Calculated properties

crystal; symmetry; functional; result
Sr2ReO3N; Cmcm, #63; r2SCAN; unit cell volume (Z = 4) 388.1 Å³
TaN (tantalum nitride); P6_3/mmc, #194; r2SCAN; unit cell volume (4 atoms) 42.38 Å³
aluminum hydride AlH5; P2/m, #10; r2SCAN+rVV10; "unit cell volume 55.86 Å³; number of formula units Z 1"
TiCuGeSi; P4/nmm, #129; r2SCAN; unit cell volume (Z = 2) 113.5 Å³